At the PET-OMAD-S (machine-learned potential) level, TaNbN (No. 129) shows a unit cell volume (6 atoms) of 77.69 Å³.
According to r²SCAN+D3(BJ), YAgSe₂ (No. 113) has a unit cell volume of 192.8 Å³ and a number of atoms in the cell of 8.
At the PET-OMat-S (machine-learned potential) level, TaZnPtNi (I-4m2) shows a unit cell volume (Z = 2) of 115.8 Å³.
At the LDA level, Tl₃VSe₂S₂ (No. 42) shows a unit cell volume (Z = 4) of 814.3 Å³.
According to BEEF-vdW, InB₄N₂As₃ (No. 160) has a unit cell volume (hexagonal axes) of 388.4 Å³ and a number of atoms in the cell of 30.
According to r2SCAN, Li2CeCl6 (P42/mnm) has a unit cell volume (18 atoms) of 440.1 Å³.
According to HSEsol, CaCuNiGa2 (I-4m2) has a unit cell volume of 170.4 Å³, a number of formula units Z of 2 and a volume per atom of 17.04 Å³.
At the r2SCAN level, Li₇Sr₈Mg₃Ga₈Al₁₄N₃₁ (No. 1) shows a unit cell volume (Z = 1) of 857.7 Å³.
At the r2SCAN level, ZrNbO₄ (No. 15) shows a unit cell volume (24 atoms) of 271.4 Å³.
At the PBE level, ordered Sc₀.₆In₀.₄N (No. 71) shows a unit cell volume of 242.9 Å³, a number of atoms in the cell of 20 and a volume per atom of 12.15 Å³.
According to PBE, Li₂ZrTeO₆ (No. 146) has a unit cell volume (hexagonal axes, 30 atoms) of 331.8 Å³.
At the PBE level, NbNi2Si2 (I4/mmm) shows a unit cell volume (Z = 2) of 130.6 Å³.
According to PBEsol, ordered Cd₀.₅Zn₀.₅Te (No. 115) has a unit cell volume of 123.9 Å³ and a number of atoms in the cell of 4.
According to PET-MAD-S 1.6 (machine-learned potential), ordered In₂S₁.₅Se₁.₅ (No. 5) has a unit cell volume (20 atoms) of 479.7 Å³ and a volume per atom of 23.99 Å³.
At the r2SCAN level, YNiB₂ (No. 38) shows a unit cell volume of 109.0 Å³, a number of formula units Z of 2 and a volume per atom of 13.63 Å³.
At the r2SCAN level, TcNi2B2 (C2/m) shows a unit cell volume of 184.4 Å³ and a number of atoms in the cell of 20.
At the PBEsol level, NaGaTe₂ (No. 140) shows a unit cell volume (Z = 4) of 442.1 Å³.
According to rVV10, 3R graphite (C) has a unit cell volume (hexagonal axes) of 53.51 Å³ and a number of atoms in the cell of 6.
At the BEEF-vdW level, Ti₃Ni₂Ga (No. 123) shows a unit cell volume (Z = 1) of 86.71 Å³.
According to PBE, NiRu3Si8 (Pm-3m) has a unit cell volume (Z = 1) of 177.6 Å³.
At the r2SCAN level, Gd3Ni2 (R-3) shows a unit cell volume (hexagonal axes) of 1028 Å³, a number of formula units Z of 9 and a volume per atom of 22.85 Å³.
According to SevenNet-0 (machine-learned potential), Hf₄ZnInN₂ (No. 187) has a unit cell volume (8 atoms) of 130.4 Å³.
At the r2SCAN level, ScZn₃ (No. 194) shows a unit cell volume (Z = 2) of 128.6 Å³.
At the r2SCAN level, SrPbHf₂O₆ (No. 44) shows a unit cell volume of 276.2 Å³ and a number of formula units Z of 2.